compound	space group	theory	remark	result
Ag2Au3Al	Cmmm	r²SCAN	-	unit cell volume (24 atoms) 407.5 Å³; volume per atom 16.98 Å³
Pt3InO6	Cmmm	r²SCAN	-	unit cell volume 237.8 Å³; number of atoms in the cell 20
La2Ni4AuSi3	P-4m2	PBEsol	-	unit cell volume (10 atoms) 163.3 Å³
SrCuSn	P63/mmc	optB88-vdW	-	unit cell volume (Z = 2) 166.6 Å³
BaCa2V18O48	P-1	r²SCAN+U	-	unit cell volume 957.7 Å³; number of formula units Z 1
diaspore (AlO(OH))	Pnma	revPBE+D3	-	unit cell volume 117.9 Å³; number of atoms in the cell 16
LaYNi8Ge2	Immm	r²SCAN+rVV10	-	unit cell volume 335.1 Å³; number of formula units Z 2; volume per atom 13.96 Å³
MnZn3	P63/mmc	r²SCAN	-	unit cell volume 111.8 Å³; number of atoms in the cell 8
BaCaZnIn	F-43m	r²SCAN	-	unit cell volume 509.4 Å³; number of atoms in the cell 16; volume per atom 31.84 Å³
SnMoO4	I41md	SCAN	-	unit cell volume 281.8 Å³; number of formula units Z 4
Ta3Mo5	Imm2	HSE06	-	unit cell volume (Z = 2) 260.2 Å³
Mg3RhGa3	C2/m	r²SCAN	-	unit cell volume (Z = 4) 510.7 Å³
Pr2CoAl4Si2	I4/mmm	r²SCAN	-	unit cell volume (18 atoms) 346.0 Å³
Ag2GeSTe2	Cmc21	HSE06	-	unit cell volume (Z = 4) 676.2 Å³
OsAl2	I4/mmm	PBEsol	-	unit cell volume 82.62 Å³; number of formula units Z 2
TiNH	F-43m	B1WC	-	unit cell volume (Z = 4) 98.23 Å³; volume per atom 8.186 Å³
La3Zn3Ga2	Cmcm	r²SCAN	-	unit cell volume 759.0 Å³; number of formula units Z 4; volume per atom 23.72 Å³
BaSeF6	R-3m	r²SCAN+rVV10	-	unit cell volume (hexagonal axes) 349.9 Å³; number of formula units Z 3; volume per atom 14.58 Å³
Si3GeC2	P21	GFN1-xTB (tight binding)	-	unit cell volume 187.6 Å³; number of formula units Z 2; volume per atom 15.63 Å³
indium monoselenide	I4/mmm	rVV10	-	unit cell volume 211.3 Å³; number of formula units Z 4
MoAu2Cu	P4/mmm	PBEsol	-	unit cell volume (4 atoms) 60.12 Å³; volume per atom 15.03 Å³
Bi3AlO	Pm-3m	TPSS	-	unit cell volume (Z = 1) 120.1 Å³
SnS	Pnma	SevenNet-0 (machine-learned potential)	-	unit cell volume 205.2 Å³; number of atoms in the cell 8
Li2In2SiSe6	Cc	HSE06	-	unit cell volume 1142 Å³; number of formula units Z 4
dichromium nitride	P-31m	r²SCAN	-	unit cell volume 93.87 Å³; number of formula units Z 3
Ba4Ti3SnO12	R3m	rigid-ion Morse (force field)	doubtful	unit cell volume (hexagonal axes) 786.8 Å³; number of atoms in the cell 60; volume per atom 13.11 Å³
Be2B2O5	P21	r²SCAN	-	unit cell volume 128.2 Å³; number of formula units Z 2
In7P2As4Sb	R3m	r²SCAN	-	unit cell volume (hexagonal axes, Z = 3) 1202 Å³; volume per atom 28.61 Å³
Rb2AgScF6	Fm-3m	r²SCAN	-	unit cell volume (40 atoms) 686.0 Å³
Cs4Rb2Np2O9	R-3m	r²SCAN	-	unit cell volume (hexagonal axes, Z = 3) 1096 Å³; volume per atom 21.49 Å³
Zn2HfSnO6	R3	MACE-MPA-0+D3(BJ) (machine-learned potential)	-	unit cell volume (hexagonal axes, Z = 3) 349.0 Å³; volume per atom 11.63 Å³
Rb2PdO2	Immm	PBEsol	-	unit cell volume 174.8 Å³; number of formula units Z 2